hexagonal FrLaS2 [P63/mmc]
functional: PBEsol
hole eff. mass (directional harmonic avg.): 0.859 m_0
Hill shear modulus: 20.60 GPa
E_Hill: 52.78 GPa
C11: 69.54 GPa
C12: 27.24 GPa

monoclinic C6H10S2 [P21/c], -0.75% (001) biaxial strain
functional: r²SCAN+D3(BJ)
hole eff. mass (directional harmonic avg.): 1.382 m_0

triclinic C14H12Cl6Si2 [P-1], 1 GPa
functional: r²SCAN+D3(BJ)
remark: doubtful: the cell isn't fully relaxed
hole eff. mass (directional harmonic avg.): 4.979 m_0

CCl3F3Ge [C2/m]
functional: r²SCAN+D3(BJ)-ATM
remark: doubtful
hole eff. mass (directional harmonic avg.): 4.526 m_0

orthorhombic ZnCd2HgSe4 [Pmm2]
functional: GLLB-SC
hole eff. mass (directional harmonic avg.): 0.180 m_0

CsLiCdO2 [C2/m]
functional: PBEsol
remark: doubtful
hole eff. mass (directional harmonic avg.): 2.077 m_0

chalcopyrite silver indium telluride, 4 GPa
functional: PBEsol
remark: doubtful: the gap is so narrow that the bands may be inverted
hole eff. mass (directional harmonic avg.): 0.076 m_0

monoclinic Sn2OBr2 [C2/m]
functional: r2SCAN
hole eff. mass (directional harmonic avg.): 0.736 m_0

KLaSSe [R3m]
functional: PBEsol
hole eff. mass (directional harmonic avg.): 0.712 m_0
Hill shear modulus: 22.20 GPa
E_Hill: 55.63 GPa
C11: 77.69 GPa
C12: 23.88 GPa

monoclinic Pb2HgZnSe4 [Pm]
functional: r2SCAN
hole eff. mass (directional harmonic avg.): 0.590 m_0

monoclinic Ca2AgAu3Ge2S4Se4 [P2]
functional: PBEsol+D3(BJ)
hole eff. mass (directional harmonic avg.): 0.649 m_0

Ga7N2P5 [I-4m2], +0.75% uniaxial strain along [001]
functional: PBEsol
hole eff. mass (directional harmonic avg.): 0.158 m_0
strain energy: 0.303 meV atom⁻¹
σ (uniaxial, tension positive): 0.774 GPa

monoclinic C7H3IN4 [P21], 3 GPa
functional: LDA
hole eff. mass (directional harmonic avg.): 1.049 m_0

Zn2HgSSe2 [Cmc21]
functional: PBEsol
hole eff. mass (directional harmonic avg.): 0.199 m_0

LiBC [P63/mmc]
functional: r2SCAN
hole eff. mass (directional harmonic avg.): 0.561 m_0

triclinic C6H3I2NSe3 [P-1]
functional: r²SCAN+D3(BJ)
remark: doubtful
hole eff. mass (directional harmonic avg.): 1.765 m_0

Ge2ZnO2Cl2 [C2/m]
functional: rev-vdW-DF2
hole eff. mass (directional harmonic avg.): 1.460 m_0

monoclinic Na2AuCuSe2 [C2/m]
functional: r2SCAN
remark: doubtful
hole eff. mass (directional harmonic avg.): 0.387 m_0

triclinic Pb2HfTiSe6 [P-1]
functional: HSE06
hole eff. mass (directional harmonic avg.): 0.542 m_0

LaY2Al3O9 [Cm]
functional: r2SCAN
remark: doubtful
hole eff. mass (directional harmonic avg.): 4.671 m_0

tetragonal Fr2NbSeBr5 [I4mm]
functional: r2SCAN
remark: doubtful
hole eff. mass (directional harmonic avg.): 1.822 m_0

triclinic In2SiS3 [P-1], nanosheet, 2-layer
functional: r²SCAN+rVV10
hole eff. mass (directional harmonic avg.): 1.117 m_0

monoclinic Sc2GeO5 [C2/c], -2% uniaxial deformation along [010]
functional: PBEsol
remark: doubtful
hole eff. mass (directional harmonic avg.): 2.877 m_0

hexagonal NaYbSe2 [P63/mmc]
functional: PBEsol
remark: 4f levels left out
hole eff. mass (directional harmonic avg.): 0.412 m_0